{"formula": "tetragonal SrMn2As2(101) surface", "sg": "No. 139", "case": "As-terminated, with Mn beneath, from the bulk band edges", "xc": "r2SCAN meta-GGA", "CBM depth below vacuum [eV]": 4.11}
{"formula": "rhombohedral GeC", "sg": "No. 166", "case": "+1.5% equibiaxial strain in (10-10)", "xc": "WC", "strain energy [meV per atom]": 6.240, "mean in-plane normal stress in the tension-positive convention [GPa]": 5.888}
{"formula": "rhombohedral Cs2SnHgBr6", "sg": "No. 148", "case": "+3.6% equibiaxial strain in (0001)", "xc": "HSE06 hybrid DFT", "ε_zz (z normal to the (0001) plane) [%]": -4.021}
{"formula": "orthorhombic KMg(NH)(NH2)", "sg": "No. 62", "xc": "r2SCAN meta-GGA", "mean K Bader volume [Å3]": 20.3, "mean Mg Bader volume [Å3]": 5.5, "mean N Bader volume [Å3]": 21.4, "mean H Bader volume [Å3]": 5.2}
{"formula": "CaFe3Si2", "sg": "P6/mmm", "xc": "r2SCAN meta-GGA", "real part of the relative permittivity at 633 nm": -2.1, "imaginary part of the dielectric function at 633 nm": 20}
{"formula": "NiAsTe4", "sg": "P2/m", "xc": "r2SCAN+rVV10", "resistivity–mean free path product along the worst axis [×10⁻¹⁶ Ω m²]": 23.0}
{"formula": "V3Cu", "sg": "Cmmm", "xc": "HSEsol", "mean density of states in a window of roughly ±0.2 eV centred on E_F [states/eV per atom]": 0.624, "Fermi velocity averaged over the Fermi surface [10⁵ m/s]": 4.459}
{"formula": "YHf", "sg": "P-6m2", "xc": "r2SCAN meta-GGA", "average Y Bader charge [e]": 0.96, "average Hf Bader charge [e]": -0.96}
{"formula": "La3IrC4", "sg": "C2/m", "xc": "r2SCAN meta-GGA", "B_0 [GPa]": 100}
{"formula": "monoclinic Ba6IrBi2", "sg": "No. 14", "xc": "r2SCAN+rVV10", "cell volume per atom [A^3/atom]": 45.1}
{"formula": "orthorhombic AgInTeSe", "sg": "No. 24", "case": "temperature: 600, bands: hse06, carriers: electrons, doping: 19", "xc": "phonons at Γ and the response to a field (r2SCAN+rVV10)", "static dielectric constant used in AMSET": 11.9, "effective polar optical phonon energy [meV]": 21}
{"formula": "quadruple perovskite EuCu3Mn4O12", "xc": "r2SCAN+U", "L*": 56, "a* coordinate in CIELAB color space": 2, "b*": -9, "colour coordinate C* (CIELAB)": 9}
{"formula": "a-CoFeTa (atomic ratio Co:Fe:Ta = 60:22:18)", "xc": "r2SCAN meta-GGA", "remark": "a learned potential made the glass", "dens. [g/cm^3]": 10.790, "average coordination number": 12.505, "average nearest-neighbor bond length [Å]": 2.604, "energy of formation [eV per atom]": 0.054}
{"formula": "tetragonal Sc2AgAl", "sg": "No. 123", "case": "constrained to the Sc2CuAl lattice", "xc": "LAK", "mean density of states in a window of roughly ±0.2 eV centred on E_F [states/eV per atom]": 0.532, "Fermi velocity averaged over the Fermi surface [10⁵ m/s]": 3.899}
{"formula": "tetragonal Mg2AgBi", "sg": "No. 123", "xc": "r2SCAN meta-GGA", "average Mg Bader charge [e]": 1.50, "average Ag Bader charge [e]": -1.29, "average Bi Bader charge [e]": -1.70}
{"formula": "MnFe2Ni2", "sg": "R-3m", "case": "(0001) surface, 8.0 Å film", "xc": "HSE06 hybrid DFT", "remark": "doubtful", "work function φ [eV]": 4.14}
{"formula": "monoclinic CdSnSTe", "sg": "No. 8", "case": "under 1.5 GPa", "xc": "r2SCAN meta-GGA", "cell volume per atom [A^3/atom]": 25.7}
{"formula": "hexagonal Cr3N", "sg": "No. 182", "case": "-3% equibiaxial strain in (0001)", "xc": "HSE12s", "lowest zone-center optical phonon frequency (negative if imaginary) [cm^-1]": -115.3}
{"formula": "tetragonal Bi2NiO6", "sg": "No. 136", "case": "absolute temperature 300 K", "xc": "r2SCAN+U", "a-axis lattice thermal conductivity [W/mK]": 11, "κ_L along b [W/mK]": 11, "κ_ph ∥ c [W/mK]": 11}
{"formula": "melt-quenched amorphous Sn–In–Ga–Si–O (10.6 at.% Sn, 10.3 at.% In, 9.5 at.% Ga, 6.2 at.% Si and 63.4 at.% O)", "xc": "r2SCAN+rVV10", "remark": "a learned potential made the glass", "mass density ρ_m [g/cm^3]": 5.50}
{"formula": "hexagonal Yb5Si3O12S", "sg": "No. 176", "xc": "r2SCAN meta-GGA", "number of electrons in occupied 5d states per Yb atom": 1.1, "DOS-weighted average of E − E_F over occupied Yb 5d states [eV]": -4.64, "number of electrons in occupied 4f states per Yb atom": 13.3, "DOS-weighted average of E − E_F over occupied Yb 4f states [eV]": -1.64, "number of electrons in occupied 3p states per Si atom": 0.9, "DOS-weighted average of E − E_F over occupied Si 3p states [eV]": -5.91}
{"formula": "orthorhombic Pt2ZrGe", "sg": "No. 63", "xc": "r2SCAN meta-GGA", "L*": 78, "a* coordinate in CIELAB color space": -2, "b*": 2, "colour coordinate C* (CIELAB)": 3}
{"formula": "Ni2Si on Si(001), with segregated Te", "xc": "r2SCAN with HSE06 band edges", "remark": "this method failed its lab check", "Φ_Bn [eV]": 0.35, "Φ_Bp [eV]": 0.76}
{"formula": "monoclinic LiC2O2", "sg": "No. 12", "xc": "rev-vdW-DF2", "crystallographic density D_x [g/cm^3]": 1.89, "formation energy ΔE_cp relative to the most competing phases [meV per atom]": 276}
{"formula": "cubic LiBa2O6Br", "sg": "No. 225", "xc": "PBE0", "computed direct band gap [eV]": 2.992}
{"formula": "tetragonal Zn8AlSi7Sb16(103) surface", "sg": "No. 82", "xc": "r2SCAN meta-GGA", "specific surface energy [J/m^2]": 0.67}
{"formula": "orthorhombic ordered Mg2Si0.5Ge0.5O4", "sg": "No. 26", "xc": "r2SCAN meta-GGA", "crystallographic density D_x [g/cm^3]": 3.663, "mean NN distance [Å]": 1.797, "unit-cell edge length a [Å]": 5.986, "unit-cell edge length b [Å]": 4.829, "c lattice constant [Å]": 10.22, "average nearest-neighbor distance around Si (CN = 4) [Å]": 1.645}
{"formula": "Ba3Ac2PuN6", "sg": "C2/m", "xc": "r2SCAN meta-GGA", "average electron effective mass [m_e]": 0.75}
{"formula": "orthorhombic Tb3Cu4Ge4", "sg": "No. 71", "xc": "r2SCAN meta-GGA", "remark": "metallic, and in good metals electrons carry most of the heat", "Pugh's ratio B/G": 1.46, "v_l [km/s]": 4.84, "transverse acoustic velocity [km/s]": 2.90, "average elastic wave velocity v_m [km/s]": 3.21, "T_D [K]": 367, "minimum lattice thermal conductivity [W/mK]": 0.88}
{"formula": "trigonal Pd2AuNiSn4", "sg": "No. 164", "xc": "r2SCAN meta-GGA", "mean density of states in a window of roughly ±0.2 eV centred on E_F [states/eV per atom]": 0.410, "Voigt–Reuss–Hill shear modulus [GPa]": 31.70, "E_VRH [GPa]": 86.84, "C11 [GPa]": 136.6, "C12 [GPa]": 100.8, "C13 [GPa]": 94.73}
{"formula": "tetragonal KGaSnS4", "sg": "No. 82", "xc": "r2SCAN+D3(BJ)", "heat of formation [eV per atom]": -0.95}
{"formula": "Mg2IrCu3", "sg": "P63/mmc", "xc": "r2SCAN meta-GGA", "G-modulus [GPa]": 46, "E [GPa]": 123}